Computed values

formula & space group & system & functional & result & measured \\
\hline
Co2NiCu2 & C2/m & +1% uniaxial strain along [010] & PBEsol+DMFT & Sommerfeld constant 87.75 mJ/(mol K²) & - \\
NiS$_2$ (nickel disulfide) & P6$_3$mc & -3.6% [11$\bar{2}$0] uniaxial strain & PBEsol+DMFT & Sommerfeld constant 3.081 mJ/(mol K²) & - \\
TiAl (titanium aluminide) & Cmcm & - & r2SCAN & energy above the ground-state hull 55 meV atom⁻¹; cohesive energy (E$_{coh}$) 4.53 eV/atom; electronic DOS g(E$_F$) 0.72 per eV per atom; bare Sommerfeld coefficient 3.38 mJ/(mol K²); D$_{calc}$ 3.80 g cm⁻³ & TiAl (L1_0, P4/mmm): cohesive energy = 4.51 eV per atom; TiAl (P4/mmm): density = 3.91 g/cm³ \\
hafnium rhodium phosphide HfRhP & Pnma & - & r2SCAN & energy above the ground-state hull 0.0 meV atom⁻¹; cohesive energy (E$_{coh}$) 6.38 eV/atom; electronic DOS g(E$_F$) 0.06 per eV per atom; bare Sommerfeld coefficient 0.45 mJ/(mol K²); D$_{calc}$ 11.57 g cm⁻³; formation energy with SOC -1.316 eV/atom & - \\
intermetallic Ag$_6$Ni$_2$RhAu$_3$ & Cmmm & - & PBEsol+DMFT & Sommerfeld constant 36.31 mJ/(mol K²) & - \\
CoB$_2$O$_4$ (cobalt metaborate) & C2/c & - & r2SCAN+U & constant-volume heat capacity (Cv, 50 K) 6.3 J/(mol K); constant-volume heat capacity (Cv, 100 K) 25.2 J/(mol K); constant-volume heat capacity (Cv, 200 K) 63.7 J/(mol K); constant-volume heat capacity (Cv, 298 K) 95.2 J/(mol K); constant-volume heat capacity (Cv, 600 K) 143.5 J/(mol K); constant-volume heat capacity (Cv, 1000 K) 161.7 J/(mol K) & - \\
titanium zinc indium oxide Ti$_4$ZnInO$_2$ & P$\bar{6}$m2 & - & PBEsol+DMFT & Sommerfeld constant 21.240 mJ/(mol K²) & - \\
intermetallic TaMo$_2$ & Fd$\bar{3}$m & - & PBEsol+DMFT & Sommerfeld constant 9.015 mJ/(mol K²) & - \\
Hf2TlC & P63/mmc & - & r2SCAN & constant-volume heat capacity (Cv, 50 K) 32.4 J/(mol K); constant-volume heat capacity (Cv, 100 K) 58.4 J/(mol K); constant-volume heat capacity (Cv, 200 K) 76.8 J/(mol K); constant-volume heat capacity (Cv, 298 K) 86.0 J/(mol K); constant-volume heat capacity (Cv, 600 K) 95.6 J/(mol K); constant-volume heat capacity (Cv, 1000 K) 98.0 J/(mol K) & - \\
yttrium platinum arsenide Y$_5$Pt$_2$As & I4/mcm & - & r2SCAN & energy above the ground-state hull 88 meV atom⁻¹; cohesive energy (E$_{coh}$) 5.47 eV/atom; electronic DOS g(E$_F$) 0.70 per eV per atom; bare Sommerfeld coefficient 13.12 mJ/(mol K²); D$_{calc}$ 7.72 g cm⁻³; formation energy with SOC -1.111 eV/atom & - \\
NiPO4 & Pnma & - & r2SCAN+U & constant-volume heat capacity (Cv, 50 K) 9.6 J/(mol K); constant-volume heat capacity (Cv, 100 K) 36.0 J/(mol K); constant-volume heat capacity (Cv, 200 K) 76.2 J/(mol K); constant-volume heat capacity (Cv, 298 K) 100.2 J/(mol K); constant-volume heat capacity (Cv, 600 K) 131.4 J/(mol K); constant-volume heat capacity (Cv, 1000 K) 142.2 J/(mol K) & - \\
Cu$_2$CdGeSe$_3$S & Cm & - & r2SCAN & constant-volume heat capacity (Cv, 50 K) 71.2 J/(mol K); constant-volume heat capacity (Cv, 100 K) 132.0 J/(mol K); constant-volume heat capacity (Cv, 200 K) 176.0 J/(mol K); constant-volume heat capacity (Cv, 298 K) 188.0 J/(mol K); constant-volume heat capacity (Cv, 600 K) 196.8 J/(mol K); constant-volume heat capacity (Cv, 1000 K) 198.4 J/(mol K) & - \\
type-I clathrate Ba$_4$Cu$_3$Si$_{20}$ & - & - & r2SCAN & energy above the ground-state hull 0.0 meV atom⁻¹; cohesive energy (E$_{coh}$) 4.44 eV/atom; electronic DOS g(E$_F$) 0.37 per eV per atom; bare Sommerfeld coefficient 23.2 mJ/(mol K²); D$_{calc}$ 3.92 g cm⁻³ & - \\
Sc2Mg3Zn2 & Cmmm & - & r2SCAN & energy above the ground-state hull 39 meV atom⁻¹; cohesive energy (E$_{coh}$) 2.50 eV/atom; electronic DOS g(E$_F$) 0.61 per eV per atom; bare Sommerfeld coefficient 10.01 mJ/(mol K²); D$_{calc}$ 3.38 g cm⁻³ & - \\
intermetallic La$_8$Zn$_2$Sn & C2/m & - & r2SCAN & energy above the ground-state hull 36 meV atom⁻¹; cohesive energy (E$_{coh}$) 3.72 eV/atom; electronic DOS g(E$_F$) 0.94 per eV per atom; bare Sommerfeld coefficient 24.3 mJ/(mol K²); D$_{calc}$ 6.51 g cm⁻³; formation energy with SOC -0.298 eV/atom & - \\
intermetallic V$_3$Mn$_2$Al$_3$ & Immm & - & r2SCAN & cohesive energy (E$_{coh}$) 4.23 eV/atom; electronic DOS g(E$_F$) 0.43 per eV per atom; bare Sommerfeld coefficient 8.16 mJ/(mol K²); D$_{calc}$ 5.09 g cm⁻³ & - \\
Ta2Ti & I4/mmm & - & PBEsol+DMFT & Sommerfeld constant 15.636 mJ/(mol K²) & - \\
intermetallic LiLa$_{12}$Co$_6$ & Im$\bar{3}$ & - & PBEsol+DMFT at 600 K with a fixed double counting & relative DMFT spectral weight of the magnetic ions at the poorer gap edge (taken as 0 for no gap or a gap set by a wide band) 0.00 %; electronic heat capacity coefficient by DMFT 66 mJ/(mol K²) & - \\
TlBa$_2$Sr$_2$V$_3$O$_{12}$ & I4$_1$/acd & - & r2SCAN, harmonic & upper edge divided by lower edge of the lowest-frequency gap in the r2SCAN phonon spectrum (set to 1 without a gap) 1.22; zero-point energy (r2SCAN) 61.4 meV atom⁻¹; r²SCAN-calculated S$_{vib}$ at 298 K 502 J/(mol K) & - \\
intermetallic CrCo$_4$Ni & P4/mmm & - & r2SCAN & energy above the ground-state hull 148 meV atom⁻¹; cohesive energy (E$_{coh}$) 4.37 eV/atom; electronic DOS g(E$_F$) 0.90 per eV per atom; bare Sommerfeld coefficient 12.66 mJ/(mol K²); D$_{calc}$ 8.88 g cm⁻³ & - \\
intermetallic Mg$_3$Cu$_8$Ag & P3m1 & - & r2SCAN & energy above the ground-state hull 10 meV atom⁻¹; cohesive energy (E$_{coh}$) 3.35 eV/atom; electronic DOS g(E$_F$) 0.33 per eV per atom; bare Sommerfeld coefficient 9.2 mJ/(mol K²); D$_{calc}$ 6.89 g cm⁻³ & - \\
lithium strontium arsenide LiSrAs & Pnma & - & r2SCAN & constant-volume heat capacity (Cv, 50 K) 23.1 J/(mol K); constant-volume heat capacity (Cv, 100 K) 45.6 J/(mol K); constant-volume heat capacity (Cv, 200 K) 63.6 J/(mol K); constant-volume heat capacity (Cv, 298 K) 69.0 J/(mol K); constant-volume heat capacity (Cv, 600 K) 73.2 J/(mol K); constant-volume heat capacity (Cv, 1000 K) 74.4 J/(mol K) & - \\
ZrPd4Pt3 & Immm & - & r2SCAN & energy above the ground-state hull 0.0 meV atom⁻¹; cohesive energy (E$_{coh}$) 5.46 eV/atom; electronic DOS g(E$_F$) 0.67 per eV per atom; bare Sommerfeld coefficient 12.64 mJ/(mol K²); D$_{calc}$ 14.63 g cm⁻³; formation energy with SOC -0.549 eV/atom & - \\
TiSb$_2$ (titanium diantimonide) & I4/mcm & - & r2SCAN & phonon contribution to the entropy (T = 50 K) 11.4 J/(mol K); phonon contribution to the entropy (T = 100 K) 37.5 J/(mol K); phonon contribution to the entropy (T = 200 K) 78.9 J/(mol K); phonon contribution to the entropy (T = 298 K) 106.8 J/(mol K); phonon contribution to the entropy (T = 600 K) 157.5 J/(mol K); phonon contribution to the entropy (T = 1000 K) 195.3 J/(mol K) & - \\
intermetallic Ca$_2$Pd$_4$Ga$_5$ & Fmmm & - & r2SCAN & energy above the ground-state hull 62 meV atom⁻¹; cohesive energy (E$_{coh}$) 3.84 eV/atom; electronic DOS g(E$_F$) 0.42 per eV per atom; bare Sommerfeld coefficient 10.9 mJ/(mol K²); D$_{calc}$ 6.96 g cm⁻³ & - \\
intermetallic Mn$_2$PtAu$_4$ & C2/m & - & r2SCAN & energy above the ground-state hull 60 meV atom⁻¹; cohesive energy (E$_{coh}$) 3.99 eV/atom; electronic DOS g(E$_F$) 0.31 per eV per atom; bare Sommerfeld coefficient 5.04 mJ/(mol K²); D$_{calc}$ 15.76 g cm⁻³; formation energy with SOC -0.305 eV/atom & - \\
TiWMn2 & Fm-3m & double counting: fixed, bands: r2scan, kelvin: 600 & r2SCAN+DMFT at 600 K with a fixed double counting & relative DMFT spectral weight of the magnetic ions at the poorer gap edge (taken as 0 for no gap or a gap set by a wide band) 0.00 %; electronic heat capacity coefficient by DMFT 2.8 mJ/(mol K²) & - \\
TiRuTe & F-43m & - & PET-OMAD-S (machine-learned potential) & frequency of the lowest Γ-point optical mode (negative values denote imaginary frequencies) 198.5 1/cm; mean coefficient of linear thermal expansion at T = 300 K 8.920 ppm/°C; Grüneisen constant γ at 300 K 1.717; constant-pressure heat capacity at 300 K 71.07 J/(mol K); S(298.15 K) 95.49 J/(mol K) & - \\
yttrium manganese gallium carbide Y$_2$Mn$_2$Ga$_2$C & C2/m & - & r2SCAN & energy above the ground-state hull 0.0 meV atom⁻¹; cohesive energy (E$_{coh}$) 4.55 eV/atom; electronic DOS g(E$_F$) 0.38 per eV per atom; bare Sommerfeld coefficient 6.23 mJ/(mol K²); D$_{calc}$ 5.91 g cm⁻³ & - \\
Sc$_4$AsTe$_4$ & C2/m & - & r2SCAN+rVV10 & energy above the ground-state hull 11 meV atom⁻¹; cohesive energy (E$_{coh}$) 4.81 eV/atom; electronic DOS g(E$_F$) 0.30 per eV per atom; bare Sommerfeld coefficient 6.39 mJ/(mol K²); D$_{calc}$ 5.41 g cm⁻³; formation energy with SOC -1.480 eV/atom & - \\
intermetallic Co$_5$Pd & P$\bar{6}$m2 & - & PBEsol+DMFT & Sommerfeld constant 93.78 mJ/(mol K²) & - \\
MgZn2Fe3O8 & R-3m & - & r2SCAN+U & energy above the ground-state hull 26 meV atom⁻¹; electronic DOS g(E$_F$) 0.43 per eV per atom; bare Sommerfeld coefficient 14.1 mJ/(mol K²); D$_{calc}$ 5.04 g cm⁻³ & - \\